At the r2SCAN level, ErNaO₂ (R-3m, No. 166) shows a bulk modulus divided by modulus of rigidity of 1.53, a longitudinal sound velocity of 5.12 km s⁻¹, a transverse elastic wave velocity v_t of 3.02 km s⁻¹, a Debye velocity of 3.35 km s⁻¹, a Debye temperature θ_D of 420 K and a minimum phonon thermal conductivity of 1.1 W/(m·K). According to r2SCAN, SrMg3Zn2 (C2/m) has a hyperbolic bandwidth of 0.00 eV and an absorptive part ε_2 of the interband dielectric function averaged from 800 to 2500 nm of 41.